## Zn₅Co₂O₈ (R3m)
r²SCAN+U results
remark: the magnetic order is undecided
magnetic moment: 0.00 μB/formula unit

## FePt₇Si₂ (I4/mmm)
DFT-PBEsol results
remark: another spin order may be lower
magnetic moment: 4.22 μB/formula unit

## Mn₃FeAl₂B₄ (Cm)
DFT-PBEsol results
remark: another spin order may be lower
magnetic moment: 2.66 μB/formula unit

## ScPtCoCu (Pmmm)
rMS-RPBEl results
remark: another spin order may be lower
magnetic moment: 1.01 μB/formula unit

## Tutton salt Tl₂Ni(SO₄)₂·6H₂O
r²SCAN+U results
magnetic moment: 2.00 μB/formula unit

## Sb₄S₅I₂ (C2)
r²SCAN+rVV10 results
magnetic moment: 0.00 μB/formula unit

## HfCr₃N₄ (Pm3̄m)
DFT-PBE results
remark: not the ground state
magnetic moment: 8.47 μB/formula unit

## TmCuGa (Imm2)
DFT-r2SCAN results
remark: 4f moments left out
magnetic moment: 0.00 μB/formula unit

## In₃AsSe₂I₂ (Imm2)
r²SCAN+rVV10 results
magnetic moment: 0.00 μB/formula unit

## Zr₄Fe₄Si₇ (I4/mmm)
DFT-r2SCAN results
magnetic moment: 0.00 μB/formula unit

## Mn₃Fe₈Si₅ (Pm3̄m)
DFT-HSE06 results
remark: other calculations of this phase find no net moment
magnetic moment: 9.13 μB/formula unit

## MnCuFe₃Al₃ (Imm2)
DFT-PBEsol results
remark: another spin order may be lower
magnetic moment: 3.81 μB/formula unit

## SrLaTi₂O₆ (Pc)
r²SCAN+U results
magnetic moment: 1.0 μB/formula unit

## Sr₄Ta₂O₉ (P3̄c1)
DFT-r2SCAN results
magnetic moment: 0.00 μB/formula unit

## Sr₃In₂P₄ (Pnnm)
DFT-r2SCAN results
magnetic moment: 0.00 μB/formula unit

## MgBe3O4 (P1)
DFT-HSE06 results
magnetic moment: 0.00 μB/formula unit